Computed values

## In3AsSe3 [Pmn21, No. 31]
r²SCAN with spin–orbit coupling results
remark: The undoped crystal's own electrons and holes change the coefficient by 10 μV/K or more up to 10¹⁸ per cm³ at 600 K and up to 10¹⁹ at 900 K, and the second set's often at heavier doping and lower temperature too. Those values, of which some even have their sign reversed, hang on the gap, and on giving electrons and holes the same relaxation time. r2SCAN usually makes a gap too narrow. HSE06 gives these bands a gap of 1.01 eV
undoped conductivity σ along lattice vector a divided by scattering time τ at 300 K: 6.1e-05 ×10¹⁸ per Ω m s
undoped conductivity σ along lattice vector a divided by scattering time τ at 600 K: 0.032 ×10¹⁸ per Ω m s
undoped conductivity σ along lattice vector a divided by scattering time τ at 900 K: 0.31 ×10¹⁸ per Ω m s
b-axis electrical conductivity per relaxation time σ/τ of the undoped material at 300 K: 3.8e-05 ×10¹⁸ per Ω m s
b-axis electrical conductivity per relaxation time σ/τ of the undoped material at 600 K: 0.020 ×10¹⁸ per Ω m s
b-axis electrical conductivity per relaxation time σ/τ of the undoped material at 900 K: 0.20 ×10¹⁸ per Ω m s

## LaSbTe [Pnma, No. 62]
r²SCAN+rVV10 results
free-carrier plasma frequency: 0.63 eV
root-mean-square Fermi velocity: 3.50 ×10⁵ m/s
resistivity–mean free path product (ρλ): 559 ×10⁻¹⁶ Ω m²
smallest intraband plasma frequency: 0.34 eV
maximum plasma energy ħω_p: 0.81 eV
resistivity scaling figure of merit ρλ for the best axis: 405 ×10⁻¹⁶ Ω m²

## Ce2AlVO6 (cerium aluminum vanadium oxide) [P21/c, No. 14]
r²SCAN+U results
spin splitting between the valence band edges: 2.66 eV
energy separation between the spin-up and spin-down conduction band minima: 1.11 eV

## thortveitite-type calcium pyroarsenate
HSE06 hybrid DFT results
computed minimum direct band gap: 5.76 eV
computed energy gap including spin-orbit interaction: 5.76 eV
calculated density: 3.56 g/cc
E_hull (compound itself excluded from the hull): -17 meV/atom

## CsRuS2O8 [C2/m, No. 12], ruthenium-99 Mössbauer spectra
r2SCAN meta-GGA results
Ru isomer shift δ (vs. Ru metal): -0.73 mm/s
Ru Mössbauer quadrupole coupling constant e²qQ: -1.29 mm/s
electric field gradient Vzz at Ru: -16.7 ×10²¹ V/m²
asymmetry parameter η of the Ru EFG tensor: 0.62

## Ag2ZnSiS4 [I-4]
r2SCAN meta-GGA results
calculated density: 4.37 g/cc
E_hull (compound itself excluded from the hull): -16 meV/atom
energy of cohesion: 3.58 eV/atom
measured: Ag2ZnSiS4 (monoclinic, Pc): density 4.366 g/cm³ (calculated from X-ray cell)

## Ge4Sn [R3m]
r2SCAN meta-GGA results
ΔEf: 0.1 eV/atom

## Al2CuIr2CrZr2 [P-4m2, No. 115]
r2SCAN meta-GGA results
DOS at EF: 0.22 per eV per atom